1. kagome Fe3Sn2 (R-3m): optB88-vdW unit-cell parameter a 5.325 Å, unit-cell edge length c 19.766 Å; vs observed: a = 5.344, c = 19.845 Å (rhombohedral)
2. STe2Zn3 (P3m1): PBEsol unit-cell parameter a 4.128 Å, unit-cell edge length c 20.33 Å, calculated density 5.353 g cm⁻³, nearest-neighbor distance averaged over all atoms 2.474 Å
3. elemental nitrogen (N) (P-1), P = 1 GPa: rev-vdW-DF2 unit-cell parameter a 3.763 Å, lattice parameter b 3.767 Å, unit-cell edge length c 4.987 Å, calculated density 1.316 g cm⁻³, nearest-neighbor distance averaged over all atoms 1.108 Å, shortest N–X distance (X in the first shell) 1.108 Å; vs observed: N (solid) at ambient pressure: density = 1.03 g/cm³ (frozen solid)
4. Hg2Pb3SnTe6 (P3m1): PBEsol unit-cell parameter a 4.456 Å, unit-cell edge length c 21.51 Å, calculated density 8.560 g cm⁻³, nearest-neighbor distance averaged over all atoms 3.107 Å
5. Ca2PF (Pmmn), +1% biaxial strain in the (001) plane: HSE06 unit-cell parameter a 3.927 Å, lattice parameter b 4.321 Å, unit-cell edge length c 10.19 Å, calculated density 2.500 g cm⁻³, nearest-neighbor distance averaged over all atoms 2.618 Å, shortest F–X distance (X in the first shell) 2.325 Å
6. LaLuO6Y2 (P3m1): r2SCAN unit-cell parameter a 3.710 Å, unit-cell edge length c 11.78 Å, calculated density 6.953 g cm⁻³, nearest-neighbor distance averaged over all atoms 2.299 Å
7. TiV4W (F-43m): PBEsol unit-cell parameter a 6.951 Å, calculated density 8.613 g cm⁻³, nearest-neighbor distance averaged over all atoms 2.597 Å
8. AgCr4S8Zn (I-4m2): PBEsol unit-cell parameter a 7.020 Å, unit-cell edge length c 9.928 Å